Calculated properties

We ran DFT (r2SCAN) on orthorhombic UFeNi [Imma, No. 74] and found that its cell volume V is 174.8 Å³ and its number of atoms in the cell is 12.